Dy2O3 [Ia-3]; r²SCAN0; ΔEf -3.9 eV atom⁻¹ [lab value: formation enthalpy -3.87 eV/atom (298 K)]
GaAlPSb [P2221]; PET-MAD-S 1.6 (machine-learned potential); ΔEf -0.4 eV atom⁻¹
Sr2PbS3 [Immm]; MACE-MPA-0 (machine-learned potential); ΔEf -1.6 eV atom⁻¹
CdKGeAs2 [P-1]; r²SCAN+rVV10; ΔEf -0.4 eV atom⁻¹
PdTi6Sb2 [P-62m]; r²SCAN; ΔEf -0.5 eV atom⁻¹
MnP-type ZrTe [Pnma]; r²SCAN; ΔEf -1.0 eV atom⁻¹
AlBa3N3 [P2_1/c]; HSE06; ΔEf -0.7 eV atom⁻¹
Fe3CuSr4O12 [Im-3m]; r²SCAN+U; ΔEf -2.1 eV atom⁻¹
Ba2AgSb [Fm-3m]; PET-MAD-S 1.6+D3(BJ) (machine-learned potential); ΔEf -0.9 eV atom⁻¹
ordered In0.75Ga0.25As0.5P0.5 [Pmm2]; AM05 (remark: doubtful: it includes the strain energy of another functional's geometry); ΔEf -0.2 eV atom⁻¹
Rb3Sc3SnSe8 [R-3m]; r²SCAN+rVV10; ΔEf -1.6 eV atom⁻¹
bcc tin [Im-3m], spin polarization neglected; r²SCAN+rVV10; ΔEf 0.2 eV atom⁻¹ [lab value: Sn (grey tin, Fd-3m): formation enthalpy -2.09 kJ/mol (298 K, relative to white tin)]
β-lithium nitride [P6_3/mmc]; r²SCAN; ΔEf -0.4 eV atom⁻¹ [lab value: Li3N (P6/mmm): formation enthalpy -164.6 kJ/mol (298 K)]
chalcopyrite copper gallium telluride [I-42d]; RPBE; ΔEf -0.3 eV atom⁻¹ [lab value: formation enthalpy -168.2 kJ/mol, or -0.4358 eV/atom]
TmNa2SbS4 [P2/m]; r²SCAN; ΔEf -1.5 eV atom⁻¹
Pt2MgLaP2 [P-3m1]; r²SCAN; ΔEf -1.2 eV atom⁻¹
MnW2TaB4 [Pmm2]; r²SCAN; ΔEf -0.5 eV atom⁻¹
CmIn [P4/mmm]; r²SCAN; ΔEf -0.5 eV atom⁻¹
BaSr2Tl3Sn3H3 [R3]; MS0 (remark: doubtful: it includes the strain energy of another functional's geometry); ΔEf -0.4 eV atom⁻¹
GdCe2Rb5S8 [C2/m]; r²SCAN+rVV10; ΔEf -1.9 eV atom⁻¹
SO2 [Aea2]; r²SCAN+rVV10; ΔEf -1.1 eV atom⁻¹
BiLu2PO6 [R3m]; rev-vdW-DF2 (remark: doubtful: it includes the strain energy of another functional's geometry); ΔEf -2.6 eV atom⁻¹
NbZrN2 [P-6]; GGA-PBEsol; ΔEf -1.5 eV atom⁻¹
Sc4O4N [R-3m]; r²SCAN; ΔEf -3.3 eV atom⁻¹